Simulation summary

| crystal | space group | functional | remark | ΔH_f [eV per atom] |
|---|---|---|---|---|
| orthorhombic Y3GaSe2 | Immm | HSE06 | doubtful: it includes the strain energy of another functional's geometry | -1.6 |
| trigonal Mg3Al13O2 | P-3m1 | r²SCAN | - | -0.6 |
| monoclinic Na2BiSnBr8 | P2/m | r²SCAN+rVV10 | - | -1.1 |
| tetragonal NaAlGe | P4/nmm | OFR2 | - | -0.2 |
| monoclinic Y2ZnSi | P2_1/m | r²SCAN | - | -0.7 |
| tetragonal Ca2Pd5Cu2Ge | P4/mbm | r²SCAN | - | -0.5 |
| Cu2AgAu8 | Cmmm | r²SCAN | - | 0.0 |
| monoclinic Hf2RuSi2 | C2/m | r²SCAN | - | -0.9 |
| rhombohedral Ca4N2ClF | R-3m | r²SCAN | - | -2.0 |
| Ga3Al2As4Sb | Cm | r²SCAN | - | -0.5 |
| rhombohedral Zr4Ta2Mn7 | R-3m | r²SCAN | - | -0.1 |
| monoclinic Cd3Zn3S2Te4 | Pm | LDA | doubtful: it includes the strain energy of another functional's geometry | -0.4 |